Calculated properties

Calculations on Hf4 In1 N2 Pt1 (P-6m2) with HSE06 yield a volume of the conventional unit cell of 128.0 Å³ and a number of atoms in the cell of 8.

Calculations on O7 Y2 Zr2 (C2/m) with r²SCAN+D3(BJ)-ATM yield a unit-cell volume (22 atoms) of 356.3 Å³.

Calculations on Ga1 K1 O2 (I-42d) with r²SCAN+U yield a volume of the conventional unit cell of 240.8 Å³ and a number of formula units Z of 4.

Calculations on C3 Ge1 Si4 (P-43m) with PBE yield a unit-cell volume (Z = 1) of 102.8 Å³.

With AM05, we obtain for B4 N3 P1 (P-43m) a conventional cell volume of 58.60 Å³ and a number of atoms in the cell of 8.

With r²SCAN, we obtain for Co3 Sb1 Se2 Te3 (P2_1) a unit cell volume (18 atoms) of 364.0 Å³.

Calculations on Ti3SnO8 (Immm) with HSE06 yield a unit cell volume (Z = 2) of 257.8 Å³ and a volume per atom of 10.74 Å³.

With PBEsol, we obtain for Cd1 S4 Zn3 (P3m1) a volume of the unit cell (8 atoms) of 163.9 Å³.

With MACE-MPA-0 (machine-learned potential), we obtain for Co2 Fe1 Mn1 Pd8 (P-31m) a unit cell volume (Z = 1) of 174.4 Å³.

With HSE12s, we obtain for Al1 Ga1 In3 N5 (Imm2) a volume of the conventional unit cell of 266.4 Å³ and a number of formula units Z of 2.

With r²SCAN, we obtain for Pb3 S1 Se1 Te3 Zn2 (Cm) a unit-cell volume (Z = 2) of 643.4 Å³ and a volume per atom of 32.17 Å³.

With r²SCAN+rVV10, we obtain for Ni2 S4 Zr1 (I4_1/a) a conventional cell volume of 455.3 Å³ and a number of formula units Z of 4.

With SevenNet-l3i5 (machine-learned potential), we obtain for Al4 As1 P2 Sb1 (Pmm2) a unit cell volume (8 atoms) of 189.2 Å³.

Calculations on Pd1 V5 (Cmmm) with MACE-MPA-0 (machine-learned potential) yield a cell volume of 163.2 Å³, a number of formula units Z of 2 and a volume per atom of 13.60 Å³.

Calculations on Ba1 P2 S6 Sn1 (P2_1) with r²SCAN+rVV10 yield a unit-cell volume (Z = 2) of 490.2 Å³.

With r²SCAN+rVV10, we obtain for Hg3OCl2 (P-1) a conventional cell volume (Z = 2) of 304.9 Å³.

Calculations on Cu1 Ni4 (Immm) with r²SCAN yield a unit cell volume (10 atoms) of 106.6 Å³.

Calculations on thortveitite-type Sc2Ge2O7 (C2/m) with rigid-ion Morse (force field) yield a unit cell volume of 276.9 Å³ and a number of atoms in the cell of 22.

Calculations on Mg4HfSiO8 (P3m1) with r²SCAN yield a unit cell volume of 157.5 Å³ and a number of formula units Z of 1.

With r²SCAN, we obtain for B1 Cs1 O3 Sn1 (P2_13) a unit cell volume (Z = 4) of 508.1 Å³.

With PBEsol, we obtain for Ni5 Ti1 (F-43m) a volume of the conventional unit cell of 271.4 Å³ and a number of atoms in the cell of 24.

Calculations on Cl6 Cs1 In1 Pb1 (P312) with r²SCAN yield a volume of the conventional unit cell (Z = 1) of 333.7 Å³.

Calculations on TaZrCN (P3m1) with r²SCAN+D3(BJ)-ATM yield a cell volume of 47.39 Å³ and a number of atoms in the cell of 4.

With r²SCAN, we obtain for NiW2 (Fm-3m) a unit cell volume of 187.1 Å³ and a number of atoms in the cell of 12.

Calculations on Au1 Cd1 F5 (P-1) with r²SCAN yield a unit-cell volume (7 atoms) of 112.8 Å³.

With r²SCAN, we obtain for CsReOF6 (P21/c) a unit-cell volume (Z = 4) of 613.4 Å³.

Calculations on Cr1 Ge1 Ni6 (P4/mmm) with PBEsol yield a unit-cell volume of 86.33 Å³ and a number of formula units Z of 1.

With r²SCAN, we obtain for Ga1 Na1 Te2 (I-42d) a volume of the conventional unit cell (16 atoms) of 541.6 Å³.

Calculations on Al4 C7 Sc2 Zr2 (P-3m1) with r²SCAN yield a conventional cell volume of 183.2 Å³ and a number of formula units Z of 1.

Calculations on Ge1 Si3 Te4 Ti2 Zr2 (Fmm2) with HISS (remark: doubtful: it relaxed to a cell whose proportions differ from the given one's by over 8%) yield a unit cell volume (48 atoms) of 1044 Å³.

Calculations on Ca2 La2 O2 S3 (C2/m) with r²SCAN yield a unit cell volume (18 atoms) of 421.7 Å³.

Calculations on LuYTl2Te3S (Pm) with PBEsol yield a volume of the unit cell of 245.3 Å³ and a number of formula units Z of 1.